crystal, symmetry, case, method, remark, result
Al3N2As, Cmc21, -, TM, -, hole conductivity effective mass (directional harmonic mean) 0.913 m_e
C4H3N3, Pc, +1.5% uniaxial strain along [001], r²SCAN+D3(BJ)-ATM, -, hole conductivity effective mass (directional harmonic mean) 5.592 m_e; strain energy 0.366 meV/atom; applied uniaxial stress (σ > 0 for tension) 0.726 GPa
monoclinic Zn2PCl2, C2/m, -, WC, -, hole conductivity effective mass (directional harmonic mean) 0.655 m_e
HfSn3O8, P2, -, mBJ, doubtful, hole conductivity effective mass (directional harmonic mean) 2.961 m_e
trigonal MgHgCdS3, P3m1, -, PBEsol, -, hole conductivity effective mass (directional harmonic mean) 0.254 m_e; Hill-averaged shear modulus GH 16.94 GPa; Hill-averaged Young's modulus 46.42 GPa; stiffness matrix element C11 89.37 GPa; stiffness matrix element C12 49.27 GPa
monoclinic K4CuAgSbBi, Cm, +1% strain applied along the [001] axis, r²SCAN, -, hole conductivity effective mass (directional harmonic mean) 1.368 m_e; strain energy 0.162 meV/atom; applied uniaxial stress (σ > 0 for tension) 0.184 GPa
monoclinic Sr2AgAuO4, C2/m, -, PBEsol, doubtful, hole conductivity effective mass (directional harmonic mean) 1.543 m_e
tetragonal Zn2SeTe, I-42d, -, r²SCAN+D4, -, hole conductivity effective mass (directional harmonic mean) 0.298 m_e
trigonal NaCrSe2, P-3m1, -, r²SCAN, -, hole conductivity effective mass (directional harmonic mean) 0.666 m_e; Hill-averaged shear modulus GH 34.14 GPa; Hill-averaged Young's modulus 84.43 GPa; stiffness matrix element C11 114.5 GPa; stiffness matrix element C12 33.33 GPa; stiffness matrix element C13 25.25 GPa
SnPb4S2Te3, I4mm, -, r²SCAN, doubtful: the gap is so narrow that the bands may be inverted, hole conductivity effective mass (directional harmonic mean) 0.252 m_e
monoclinic W4S3Se5, Pm, biaxially strained by -0.8% in the (001) plane, r²SCAN+D3(BJ), -, hole conductivity effective mass (directional harmonic mean) 0.785 m_e; strain energy 2.194 meV/atom; ⟨σ∥⟩ (tension positive) -2.192 GPa
rhombohedral Pb2HfSnO6, R3, -, rMGGAC, -, hole conductivity effective mass (directional harmonic mean) 0.721 m_e